r2SCAN meta-GGA predicts that neutral V_Ti in TiO(SO4) in C2/c (site 4e at 0 0.09 0.25, Ti-rich) has a defect formation energy of 12.03 eV.

HSE06 hybrid DFT gives neutral Cl_i in Na2CdSnCl6 in R3 (40-atom cell, from the pure elements) (remark: doubtful: it includes the strain energy of another functional's geometry) a defect formation energy of 1.25 eV.

optPBE-vdW gives neutral V_Ag (site 1 of 5) in Ag12Zn3Ga in P4/mmm (32-atom cell, from the pure elements) (remark: doubtful: it includes the strain energy of another functional's geometry) a defect formation energy of 0.33 eV.

r²SCAN+rVV10 gives a neutral Bi vacancy in Y5Au2Bi in I4/mcm (Bi-rich) a defect formation energy of 3.71 eV.

r2SCAN meta-GGA predicts that neutral V_Cs in Cs2PdH2 in I4/mmm (25-atom cell, from the pure elements) has a defect formation energy of 1.82 eV.

r2SCAN meta-GGA gives neutral Te_i in Y6RhTe2 in P31m (27-atom cell, from the pure elements) a defect formation energy of -0.35 eV.

r2SCAN meta-GGA predicts that neutral V_Pt in Ba3Pt7Ag8 in P-62m (Pt-rich) has a defect formation energy of 0.79 eV.

r2SCAN meta-GGA gives neutral V_Ta in δ-TaON (Ta-rich) a defect formation energy of 8.96 eV.

r2SCAN meta-GGA predicts that a neutral Pt vacancy (5-fold site) in Ba2Pt3AuGa4 in P-4m2 (30-atom cell, from the pure elements) has a defect formation energy of 1.96 eV.

SevenNet-0 (machine-learned potential) gives neutral V_O (site 4 of 4) in ordered Sn0.75Ge0.25O2 in Pmmm (24-atom cell, from the pure elements) a defect formation energy of 4.42 eV.

r2SCAN meta-GGA predicts that neutral Al_i in Ga4Al3As7 in Imm2 (28-atom cell, from the pure elements) (remark: doubtful: it includes the strain energy of another functional's geometry) has a defect formation energy of 3.70 eV.

HSE06 hybrid DFT gives neutral Cd_Sn in PbCdSn2Se4 in Pmmm (32-atom cell, from the pure elements) (remark: doubtful: it includes the strain energy of another functional's geometry) a defect formation energy of -0.39 eV.

HSE06 hybrid DFT predicts that neutral V_Au in SrAuZn3 in I4mm (25-atom cell, from the pure elements) (remark: doubtful: it includes the strain energy of another functional's geometry) has a defect formation energy of 1.38 eV.

BEEF-vdW gives a neutral Sr-on-Bi antisite (4-fold site) in SrPd2Bi2 in P-1 (30-atom cell, from the pure elements) (remark: doubtful: it includes the strain energy of another functional's geometry) a defect formation energy of -0.20 eV.

DFT (PBEsol) gives neutral V_Hf (site 1 of 2) in Hf2NbSiC4 in Pmc21 (32-atom cell, from the pure elements) a defect formation energy of 5.56 eV.

r2SCAN meta-GGA predicts that a neutral N vacancy in Ca2PaN3 in C2/m (N-rich) has a defect formation energy of 4.27 eV.

rev-vdW-DF2 gives neutral O_i in CaTi2IrO8 in Cmmm (24-atom cell, from the pure elements) (remark: doubtful: it includes the strain energy of another functional's geometry) a defect formation energy of 0.90 eV.

r²SCAN+rVV10 predicts that a neutral Te vacancy in PbSnTe2 in P4/mmm (Te-rich) has a defect formation energy of 2.26 eV.

DFT (PBEsol) gives neutral V_Zn (site 2 of 2) in MnZn2O3 in Cc (36-atom cell, from the pure elements) (remark: doubtful: it relaxed to a cell whose proportions differ from the given one's by over 8%) a defect formation energy of 2.40 eV.

r2SCAN meta-GGA predicts that neutral V_Ga in IrGa2 in Cmcm (site 8f at 0 0.44 0.61, Ga-rich) has a defect formation energy of 0.91 eV.

r2SCAN meta-GGA gives neutral V_N in Y6N5F in C2/m (N-rich) a defect formation energy of 4.59 eV.

DFT (PBEsol) predicts that a neutral Hf vacancy (site 1 of 2) in Hf4MoC3N2 in R-3m (30-atom cell, from the pure elements) has a defect formation energy of 5.75 eV.

DFT (PBEsol) gives neutral V_Sr in SrPd2Bi in R-3m (32-atom cell, from the pure elements) a defect formation energy of 3.33 eV.

HSE06 hybrid DFT gives a neutral Au-on-Zr antisite in ZrAuGaSn in Pmmm (32-atom cell, from the pure elements) (remark: doubtful: it includes the strain energy of another functional's geometry) a defect formation energy of 2.69 eV.